First-principles data

Compound, Symmetry, Method, CIE L*, CIE a*, Color parameter b*, CIELAB chroma C*
Ca3Cu6Al2, "Im-3m, No. 229", r2SCAN, 82, 2, 12, 13
TiRhAu, "Cmcm, No. 63", r2SCAN, 80, 0.00, 2, 2
Ca2Cu7Ga, "P-4m2, No. 115", r2SCAN, 87, 3, 9, 9
Nb10Ge6N, "P-31m, No. 162", r2SCAN, 79, 1, 6, 6